Simulation summary

Calculations on YCd2NbO6 (yttrium cadmium niobium oxide) (space group R3, #146) with DFT (PBEsol) yield a lowest ω_opt(Γ) (< 0 if imaginary) of 74.69 cm-1, an ε∞ (isotropic average) of 5.310, a long-wavelength index of refraction (isotropic average) of 2.304 and a ne − no of -0.081.
With HSE06+SOC, we obtain for Pb6S5 (lead sulfide) (space group C2/m, #12) a thermopower S at 300 K (undoped, direction of third-highest electrical conductivity) of -72 uV/K, a thermopower S at 600 K (undoped, direction of third-highest electrical conductivity) of -119 uV/K and a thermopower S at 900 K (undoped, direction of third-highest electrical conductivity) of -127 uV/K.